Simulation summary

formula & symmetry & system & theory & result & measured \\
\hline
Pt$_2$AuAl$_2$ & #127 & - & DFT-r2SCAN & E_above_hull 48 meV per atom; cohesive energy 5.23 eV per atom; DOS(E$_F$) 0.19 per eV per atom; band value of the electronic specific heat coefficient 2.25 mJ/(mol K²); mass per unit volume 13.83 g/cm^3; formation energy with SOC -0.819 eV per atom & - \\
LiCo5S8 & F-43m & - & DFT-r2SCAN & E_above_hull 25 meV per atom; cohesive energy 4.09 eV per atom; DOS(E$_F$) 0.37 per eV per atom; band value of the electronic specific heat coefficient 12.3 mJ/(mol K²); mass per unit volume 4.32 g/cm^3 & - \\
Sr$_9$Bi$_3$N$_2$ & #164 & - & r²SCAN+rVV10 & E_above_hull 46 meV per atom; cohesive energy 3.44 eV per atom; DOS(E$_F$) 0.22 per eV per atom; band value of the electronic specific heat coefficient 7.3 mJ/(mol K²); mass per unit volume 5.48 g/cm^3; formation energy with SOC -0.937 eV per atom & - \\
GeSbTe3 & P21/m & - & r²SCAN+rVV10 & E_above_hull 41 meV per atom; cohesive energy 2.94 eV per atom; DOS(E$_F$) 0.50 per eV per atom; band value of the electronic specific heat coefficient 5.90 mJ/(mol K²); mass per unit volume 6.33 g/cm^3; formation energy with SOC -0.064 eV per atom & - \\
ScNi$_6$Ge$_6$ & #191 & - & DFT-r2SCAN & E_above_hull 41 meV per atom; cohesive energy 4.61 eV per atom; DOS(E$_F$) 0.30 per eV per atom; band value of the electronic specific heat coefficient 9.2 mJ/(mol K²); mass per unit volume 8.04 g/cm^3 & density = 7.72 g/cm³ \\
In3Ga2Sn2 & C2/m & - & DFT-r2SCAN & E_above_hull 85 meV per atom; cohesive energy 2.69 eV per atom; DOS(E$_F$) 0.40 per eV per atom; band value of the electronic specific heat coefficient 6.51 mJ/(mol K²); mass per unit volume 6.86 g/cm^3; formation energy with SOC 0.086 eV per atom & - \\
CoNi & #12 & - & DFT-r2SCAN & E_above_hull 29 meV per atom; cohesive energy 4.68 eV per atom; DOS(E$_F$) 0.80 per eV per atom; band value of the electronic specific heat coefficient 3.76 mJ/(mol K²); mass per unit volume 9.19 g/cm^3 & - \\
monoclinic AgSCN & - & - & DFT-r2SCAN & phonon entropy S$_{ph}$(50 K) 27.6 J/(mol K); phonon entropy S$_{ph}$(100 K) 56.8 J/(mol K); phonon entropy S$_{ph}$(200 K) 98.8 J/(mol K); phonon entropy S$_{ph}$(298 K) 128.8 J/(mol K); phonon entropy S$_{ph}$(600 K) 187.2 J/(mol K); phonon entropy S$_{ph}$(1000 K) 233.6 J/(mol K) & standard entropy = 131 J/(mol K) (298 K) \\
Ca$_2$Zn$_2$Ga & #71 & - & DFT-r2SCAN & E_above_hull 24 meV per atom; cohesive energy 2.37 eV per atom; DOS(E$_F$) 0.38 per eV per atom; band value of the electronic specific heat coefficient 4.50 mJ/(mol K²); mass per unit volume 4.19 g/cm^3 & - \\
TaRu$_2$Ti & #225 & - & DFT-PBEsol & lowest Γ-point phonon frequency excluding acoustic modes (imaginary reported as negative) 167.4 1/cm; α$_V$/3 (300 K) 7.199 ×10⁻⁶ K⁻¹; macroscopic Grüneisen parameter at 300 K 2.041; C$_p$ at 300 K 97.72 J/(mol K); entropy at 298.15 K 132.64 J/(mol K) & - \\
Pt$_2$HfIn & #194 & - & DFT-r2SCAN & E_above_hull 50 meV per atom; cohesive energy 5.96 eV per atom; DOS(E$_F$) 0.46 per eV per atom; band value of the electronic specific heat coefficient 4.36 mJ/(mol K²); mass per unit volume 15.33 g/cm^3; formation energy with SOC -0.912 eV per atom & - \\
HfZr$_4$N$_6$ & #63 & - & DFT-r2SCAN & E_above_hull 39 meV per atom; cohesive energy 7.10 eV per atom; DOS(E$_F$) 0.24 per eV per atom; band value of the electronic specific heat coefficient 6.3 mJ/(mol K²); mass per unit volume 7.77 g/cm^3; formation energy with SOC -1.838 eV per atom & - \\
Pd$_4$AgSn & #12 & - & DFT-r2SCAN & cohesive energy 4.07 eV per atom; DOS(E$_F$) 0.38 per eV per atom; band value of the electronic specific heat coefficient 5.34 mJ/(mol K²); mass per unit volume 11.26 g/cm^3; formation energy with SOC -0.306 eV per atom & - \\
V$_2$Ru$_3$Ir$_3$ & #166 & 2 + 2 superlattice & PBEsol+DMFT & electronic specific heat coefficient C$_{el}$/T 15.784 mJ/(mol K²) & - \\
CaFe$_2$C$_2$ & #139 & at 2 GPa & PBEsol+DMFT & electronic specific heat coefficient C$_{el}$/T 6.485 mJ/(mol K²) & - \\
Zr$_5$Au$_3$S & #193 & - & DFT-r2SCAN & E_above_hull 0.0 meV per atom; cohesive energy 5.46 eV per atom; DOS(E$_F$) 0.85 per eV per atom; band value of the electronic specific heat coefficient 18.00 mJ/(mol K²); mass per unit volume 10.18 g/cm^3; formation energy with SOC -0.867 eV per atom & - \\
LaRu2SiP & I4mm & - & DFT-r2SCAN & E_above_hull 0.0 meV per atom; cohesive energy 5.99 eV per atom; DOS(E$_F$) 0.46 per eV per atom; band value of the electronic specific heat coefficient 5.40 mJ/(mol K²); mass per unit volume 7.61 g/cm^3 & - \\
(100) MgPt$_2$Ni surface & #139 & 7.8 Å film & PBEsol+DMFT & electronic specific heat coefficient C$_{el}$/T 24.096 mJ/(mol K²) & - \\
VCo$_2$Zn & #123 & - & PBEsol+DMFT & electronic specific heat coefficient C$_{el}$/T 14.324 mJ/(mol K²) & - \\
Ga$_2$Te$_5$ & #87 & - & r²SCAN+rVV10 & volume V at T = 300 K 31.76 A^3/atom; theoretical density at a temperature of 300 K 5.81 g/cm^3; static bulk modulus 23 GPa; bulk modulus (0 K) 23 GPa; bulk modulus (300 K) 22 GPa; isobaric heat capacity at 300 K 170.1 J/(mol K) & density = 5.85 g/cm³ (tetragonal) \\
Ru2O3F3 & R-3 & - & DFT-r2SCAN & constant-volume heat capacity at 50 K 19.2 J/(mol K); constant-volume heat capacity at 100 K 63.2 J/(mol K); constant-volume heat capacity at 200 K 125.6 J/(mol K); constant-volume heat capacity at 298 K 156.0 J/(mol K); constant-volume heat capacity at 600 K 185.6 J/(mol K); constant-volume heat capacity at 1000 K 194.4 J/(mol K) & - \\
La$_6$As$_2$PTe$_3$ & #12 & - & r²SCAN+rVV10 & E_above_hull 0.0 meV per atom; cohesive energy 5.45 eV per atom; DOS(E$_F$) 0.43 per eV per atom; band value of the electronic specific heat coefficient 12.1 mJ/(mol K²); mass per unit volume 6.20 g/cm^3; formation energy with SOC -1.907 eV per atom & - \\
scheelite ScVO$_4$ & - & - & DFT-r2SCAN & lowest Γ-point phonon frequency excluding acoustic modes (imaginary reported as negative) 180.0 1/cm; α$_V$/3 (300 K) 6.618 ×10⁻⁶ K⁻¹; macroscopic Grüneisen parameter at 300 K 1.192; C$_p$ at 300 K 109.50 J/(mol K); entropy at 298.15 K 99.12 J/(mol K) & ScVO4 (zircon, I41/amd): linear thermal expansion coefficient = 3.9 10⁻⁶/K (along a, 293 to 1473 K, high-temperature XRD) \\
(11$\bar{2}$0) RuCo$_3$ surface & #187 & 5.1 Å film & PBEsol+DMFT & electronic specific heat coefficient C$_{el}$/T 109.32 mJ/(mol K²) & - \\